Calculated properties

Ra₃Sb₂O (Cmcm) was studied in r2SCAN+rVV10, where its magnetic moment per formula unit equals 0.00 μB.
PbAs2O6 (P-31m) was studied in r²SCAN, where its net magnetic moment equals 0.00 μB/formula unit.
CsTlMgSnO₄ (P4/nmm) was studied in HSE06, where its net moment equals 0.00 μB/formula unit.
EuNi₄Sb₂ (R-3m) was studied in HISS (remark: another spin order may be lower), where its net magnetic moment equals 8.09 μB/formula unit.
Ba2TaO3N (Immm) was studied in r2SCAN+rVV10, where its magnetic moment equals 0.00 μB per formula unit.
magnesium metaborate (MgB₂O₄) (Pc) was studied in r²SCAN, where its total spin moment per formula unit equals 0.00 μB.
Cs8Rb9O4 (P-3) was studied in r2SCAN+rVV10, where its magnetic moment equals 0.00 μB/formula unit.
Ba₈Zr₇TaO₂₄ (Pm-3m) was studied in r2SCAN0, where its total spin moment equals 0.88 μB/formula unit.
Within r²SCAN, CaGe₂O₅ (Pbca) is found to have a net magnetic moment of 0.00 μB/formula unit.
Fe2P-type palladium silicide was studied in r²SCAN, where its net moment per formula unit equals 0.00 μB.
Sc₃Ti₃N₅ (P2₁/c) was studied in r²SCAN, where its M_tot equals 0.00 μB per formula unit.
RuCu₂ (Fm-3m) was studied in GGA-PBEsol (remark: another spin order may be lower), where its total spin moment equals 1.75 μB per formula unit.
Within r2SCAN+D4, barium nickel tantalate (Ba₃NiTa₂O₉) (P-3m1) (remark: in its own antiferromagnetic order) is found to have a magnetic moment of 0.00 μB/formula unit.
Within PBE+U, spinel MnV₂O₄ (remark: in its own antiferromagnetic order) is found to have a magnetic moment of 0.00 μB per formula unit.
AgMoO₂F₄ (P2/m) was studied in r2SCAN+U, where its net magnetic moment equals 0.00 μB/formula unit.
Au5Sb2 (R-3m) was studied in rev-vdW-DF2, where its total magnetization per formula unit equals 0.00 μ_B.
Within GGA-PBEsol, FeCoIn (P3m1) (remark: another spin order may be lower) is found to have a net magnetic moment of 3.21 μB/formula unit.
ScGaS3 (R-3m) was studied in HSE06+D3, where its net magnetic moment equals 0.00 μB/formula unit.
GeSb₄Se₇ (P-3m1) was studied in r2SCAN+rVV10, where its total spin moment equals 0.00 μB/formula unit.
C₄H₈CuF₂N₂O₂ (P2₁/c) was studied in r2SCAN+rVV10, where its total magnetization per formula unit equals 0.00 μ_B.
Within r²SCAN, Zr5AgSb3 (P63/mcm) is found to have a magnetic moment per formula unit of 0.00 μB.
monoclinic gallium oxide was studied in r2SCANh, where its total magnetic moment per formula unit equals 0.00 μB.
Within r2SCAN+rVV10, Cu3AuTe2 (I4132) is found to have a magnetic moment per formula unit of 0.00 μB.
Within GGA-PBE, bismuth ferrite (BiFeO₃) (C2/m) (remark: not the ground state) is found to have a total spin moment of 3.21 μB/formula unit.